SrAl in R-3m, No. 166 was studied in r2SCAN+rVV10, where its width of the hyperbolic region equals 0.00 eV and its average interband ε₂ between 800 and 2500 nm equals 21.
Within r2SCAN, ordered LaAgZn0.5Hg0.5Ga2 in C222, No. 21 is found to have a V/N of 21.0 Å3/atom.
Ga3Al4P3As4 in R3m was studied in PBEsol, where its speed of sound (shear waves, polycrystal) equals 3.368 km/s and its Θ_D (elastic) equals 399.7 K.
Within r2SCAN+U shifted to the HSE06 gap, HfGeMoO6 in P42nm, No. 102 is found to have a calculated absorption onset energy minus bandgap of 0.11 eV, a direct-transition absorption onset at α = 10 × 10⁴ cm⁻¹ of 3.73 eV, an α_direct at λ = 589 nm of 1.6 per μm and a maximum theoretical PV efficiency for a 0.5-micrometer-thick absorber (direct absorption only) of 12.2 %.
WP in P63/mmc, No. 194 was studied in HSEsol, where its electronic DOS in a window of about ±0.2 eV centered on the Fermi energy equals 0.687 states/eV per atom and its mean Fermi speed equals 4.787 10⁵ m/s.
Nd2O2(CN2) in P-3m1, No. 164 was studied in r2SCAN, where its conduction-band density-of-states effective mass equals 1.5 mₑ, its effective density of states for electrons at T = 300 K equals 4.4e+19 cm⁻³, its energy offset of the second conduction band from the first equals 1.06 eV, its hole effective mass m_h* equals 3.0 mₑ, its effective hole mass for density of states calculations equals 7.2 mₑ and its N_v at 300 K equals 4.8e+20 cm⁻³.
Within r2SCAN+rVV10, Cu2GeTe3 in Fdd2, No. 43 is found to have a Fermi-level density of states of 0.073 per eV per atom.
La2AgF8 in C2/m, No. 12 was studied in PBEsol, where its electronic DOS in a window of about ±0.4 eV centered on the Fermi energy equals 0.245 states/eV per atom.